Calculations on Au2Nb2Ti [I4/mmm] with LAK yield a volume of 18 Å³ per atom.
Calculations on Ag6ZrF12 [R-3] with HSE06 yield a computed gap of one spin of 3.83 eV.